Simulation summary

compound & space group & case & method & result \\
\hline
BAsO$_3$ & R3c & - & r2SCAN, of the electrons alone, at long wavelengths & birefringence δ 0.220; RI 1.729 \\
Ba$_2$CaC$_6$O$_6$N$_6$ & R-3 & hydrogen interstitial defect ($\mathrm{H_{i}}$) & HSE06 & trap level E$_t$ − E$_v$ (+1/-1) 3.86 eV; trap depth E$_c$ − E$_t$ (+1/-1) 2.17 eV \\
Sc8P3S4 & C2/m & - & LDA & DOS within ~0.4 eV of E$_F$ 0.426 states/eV per atom \\
ZnN$_2$F$_2$ & C2/m & external pressure of 2 GPa & r2SCAN+D3(BJ) & lowest zone-centre optic mode frequency (negative when imaginary) 78.92 cm⁻¹ \\